DFT results

formula  space group  theory  unit cell volume (Z = 1) [Å³]
Re₄Al₇Ge  P4mm, tetragonal  DFT (r2SCAN)  172.0